compound, space group, theory, isochoric heat capacity (50 K) [J/(mol K)], isochoric heat capacity (100 K) [J/(mol K)], isochoric heat capacity (200 K) [J/(mol K)], isochoric heat capacity (298 K) [J/(mol K)], isochoric heat capacity (600 K) [J/(mol K)], isochoric heat capacity (1000 K) [J/(mol K)]
LaPtGa, "Pnma, orthorhombic", r2SCAN, 38.1, 60.6, 70.8, 72.9, 74.4, 74.7
Sr3Mn2O6, I4/mmm, r2SCAN+U, 34, 104, 189, 227, 261, 270
Cu2HgSiTe3S, "Cm, monoclinic", r2SCAN+rVV10, 81.6, 136.0, 175.2, 187.2, 196.0, 198.4
Ag2Mg3F8, C2/m, r2SCAN, 60, 133, 233, 274, 311, 318
beta-Li3TaO4, C2/c, r2SCAN, 13.6, 49.6, 115.2, 149.6, 184.0, 193.6
BaSrMgWO6, F-43m, r2SCAN, 44, 96, 163, 197, 233, 243
La2OS2, "Pnma, orthorhombic", r2SCAN, 31.0, 69.5, 103.0, 113.5, 121.5, 123.5
Rb2PtH4, "P42/mnm, tetragonal", r2SCAN, 55.3, 71.4, 88.9, 104.3, 135.1, 154.7
lithium gallium nitride (Li3GaN2), "Ia-3, cubic", r2SCAN, 5.4, 26.4, 75.6, 105.6, 136.2, 144.6
Y3InC, Pm-3m, r2SCAN, 41.0, 77.5, 104.0, 114.0, 121.5, 123.5
Ta5B6, "Cmmm, orthorhombic", r2SCAN, 26, 81, 151, 197, 250, 265
RbKHg2As2, "P-3m1, trigonal", r2SCAN+rVV10, 87.0, 124.8, 142.2, 146.4, 148.8, 149.4
Ruddlesden-Popper Ba2SnO4, I4/mmm, r2SCAN, 36.4, 81.2, 128.1, 148.4, 166.6, 171.5
ZrFeSi, "Pnma, orthorhombic", r2SCAN, 9.9, 33.6, 57.9, 66.3, 72.6, 74.1
dihafnium sulfide (Hf2S), "P63/mmc, hexagonal", r2SCAN, 21.3, 45.3, 63.9, 69.3, 73.5, 74.4
hexagonal perovskite Ba3TmRu2O9, -, r2SCAN, 72, 158, 258, 306, 354, 366
CaPtSb, Pnma, r2SCAN, 30.6, 55.8, 69.0, 72.0, 74.1, 74.7
Sr2ZnAsP, "Cmc21, orthorhombic", r2SCAN+rVV10, 43.5, 86.0, 112.5, 119.0, 123.0, 124.0
BiTiSbO6, "P-31c, trigonal", r2SCAN, 33.3, 72.0, 135.0, 171.9, 207.9, 218.7
GdRh3C, Pm-3m, r2SCAN, 39.0, 78.0, 104.0, 113.5, 121.5, 123.5
CaV4O10, "Pmm2, orthorhombic", r2SCAN+U, 38, 108, 213, 270, 338, 360
Mg5SeS4, "I4/mmm, tetragonal", r2SCAN, 37, 125, 204, 227, 244, 247
BaSc2(P2O7)2, "P-1, triclinic", r2SCAN, 57, 141, 262, 338, 449, 494
TiP2O6F2, "P-3, trigonal", r2SCAN+rVV10, 28, 73, 138, 177, 235, 258